r2SCAN and r2SCAN+rVV10 predicts that monoclinic strontium magnesium arsenide Sr2Mg2As3 [C2/m] has an electronic permittivity of 8.31, an ionic permittivity of 6.43, a refractive index of 2.88, a birefringence of 0.170, a reflectance below the gap of 0.235 and an electronic polarisability of 30.5 Å³ per formula unit.